DFT results

tetragonal SnGe₂O₆ (P4₂/mnm, #136) | HSE | unit-cell volume: 182.7 Å³ | number of formula units Z: 2
trigonal NbRe₂ (P3̄m1, #164) | GGA-PBEsol | volume of the unit cell: 46.81 Å³ | number of formula units Z: 1
orthorhombic BaCaZnTe₃ (Cmcm, #63) | r2SCAN+D3(BJ) | conventional cell volume (24 atoms): 786.4 Å³ | volume per atom: 32.77 Å³
tetragonal Sn₃Ge₂ (P4/mbm, #127) | GGA-PBE | cell volume: 244.8 Å³ | number of formula units Z: 2
monoclinic Tl₂Ti₂AsPSe₁₀ (Cm, #8) | GGA-PBE | volume of the conventional unit cell (32 atoms): 977.9 Å³
orthorhombic CsLuGeO₄ (Pna2₁, #33) | r2SCANh | unit cell volume (Z = 4): 579.9 Å³ | volume per atom: 20.71 Å³
Cs2SnGeI6 (P4/m) | PET-OMAD-S (machine-learned potential) | cell volume: 423.2 Å³ | number of formula units Z: 1 | volume per atom: 42.32 Å³
monoclinic Pt₆Mn₅Cu (C2/m, #12) | GGA-PBEsol (remark: not the ground state) | cell volume V (24 atoms): 341.5 Å³
trigonal InGaAlP₃ (P3m1, #156) | GGA-PBEsol | cell volume (Z = 1): 131.5 Å³
monoclinic silver bismuthate (C2/m, #12) | DFT-LDA | volume of the conventional unit cell (Z = 4): 287.5 Å³
rocksalt lanthanum antimonide | GGA-PBE | unit cell volume (8 atoms): 282.2 Å³
NaLi2MoO3F3 (R3) | HSE | cell volume (hexagonal axes, 30 atoms): 340.4 Å³ | volume per atom: 11.35 Å³